Calculated properties

We ran r2SCAN+U, at the ground state's structure on Ba3HfO5 in P4/ncc and found that its estimated EC − E_5d(Ce³⁺) is 0.29 eV.

When alpha-lanthanum metaborate is calculated with r2SCAN+U, at the ground state's structure, the estimated EC − E_5d(Ce³⁺) is 0.89 eV.

When N-wollastonite (YSiO2N) in C2/c is calculated with PBEsol, at the ground state's structure, the estimated EC − E_5d(Ce³⁺) is 0.59 eV.

We ran PBEsol, at the ground state's structure on Na3LaH2O2 in I4/mmm and found that its estimated EC − E_5d(Ce³⁺) is 0.29 eV.

When RbGdSi(CN2)4 in I-4 is calculated with PBEsol, at the ground state's structure, the estimated EC − E_5d(Ce³⁺) is 0.88 eV.